Simulation summary

According to Boltzmann equation in PET-MAD, on a structure that the potential relaxed and DFT didn't, with Na's mass set to 40.1, NaZrBO4 (space group Pnma) (temperature: 300, mass of: Na, mass: 40.1) has a mean lattice thermal conductivity at 300 K by the Boltzmann equation in a learned potential, with one element's mass changed of 3.64 W/(m K), a lattice thermal conductivity in its best direction at 300 K by the Boltzmann equation in a learned potential, with one element's mass changed of 6.43 W/(m K), a lattice thermal conductivity in its worst direction at 300 K by the Boltzmann equation in a learned potential, with one element's mass changed of 1.96 W/(m K), a ratio of the best direction's lattice thermal conductivity to the worst's at 300 K by the Boltzmann equation in a learned potential, with one element's mass changed of 3.28, a mean lattice thermal conductivity with one isotope of each element at 300 K by the Boltzmann equation in a learned potential, with one element's mass changed of 3.70 W/(m K) and a mean width of the phonons, as a share of their frequency, at 300 K by the Boltzmann equation in a learned potential, with one element's mass changed of 2.38 %.